Computed values

## non-crystalline Al₅₀N₅₀, Zr_Al, mean value for the sites sampled
HSE results
remark: this method missed its lab check in oxides; a learned potential made the glass; only 1 of 6 sites gave a value
vertical trap level above the valence band edge for q = 0 → -1: 3.80 eV
vertical transition level (0 → -1), depth below the conduction band minimum: -0.38 eV

## film of rock-salt NbN(100) on monoclinic As₂Te₃(001)
r2SCAN+rVV10 with HSE06 band edges results
remark: this method failed a lab check: a barrier's change between two metals on one substrate
φBn: 0.24 eV
φBp: 0.42 eV

## Ag4MnSb2S6 (space group P21/c)
r2SCAN and PBEsol+U results
ωLO,max: 340 cm-1

## C₆H₄Cl₃N (space group P2₁)
r2SCAN+rVV10 shifted to the HSE06 gap results
static index of refraction (electronic only): 1.85
optical permittivity ε_opt: 3.41
589 nm refractive index: 1.90
double refraction at long wavelengths: 0.314
589 nm birefringence: 0.355
Abbe's number: 21

## cesium silver niobium selenide (Cs₂AgNbSe₄) (space group Fddd), absolute temperature 300 K
r2SCAN+rVV10 results
upper cut-off frequency enclosing 50% of the integrated spectral thermal conductivity κ(ω): 22 cm-1
upper cut-off frequency enclosing 90% of the integrated spectral thermal conductivity κ(ω): 88 cm-1

## Li₂(OH)I (space group Pnma)
r²SCAN results
average Bader volume per Li atom: 3.6 Å3
average Bader volume per O atom: 21.9 Å3
average Bader volume per H atom: 3.1 Å3
average Bader volume per I atom: 61.3 Å3

## CdZn2Te3 (space group Cc)
r²SCAN results
lowest zone-center optical phonon frequency (negative if imaginary): 36.97 cm-1
⟨ε∞⟩: 7.786
long-wavelength index of refraction (isotropic average): 2.790

## magnesium tin fluoride (MgSnF₄) (space group P-1)
r²SCAN results
electron polaron coupling constant α: 6.96
hole Fröhlich coupling constant: 8.45
mean energy of the longitudinal polar phonons: 40 meV

## rhombohedral K₂LiAlF₆
HSE results
calculated Eg: 9.92 eV

## Rb7Mn2I11 (space group C2)
r2SCAN+U+rVV10 results
remark: the magnetic order is undecided
magnetic moment per atom: 0.00 μB/atom

## Y₆SeO₁₂ (space group R-3), holes
HSE06 with spin–orbit coupling results
Seebeck coefficient (1e+18 cm⁻³ doping, 900 K): 852 uV/K
Seebeck coefficient (1e+19 cm⁻³ doping, 900 K): 654 uV/K
Seebeck coefficient (1e+20 cm⁻³ doping, 900 K): 456 uV/K
Seebeck coefficient (1e+21 cm⁻³ doping, 900 K): 257 uV/K

## hafnium zirconium platinum antimonide (Hf₂ZrPt₄Sb₄) (space group I-42m), Sn_Sb, 4e (0, 0, 0.27), under optimal growth conditions for forming this defect
r2SCAN with HSE06 band edges results
midgap formation energy: 0.18 eV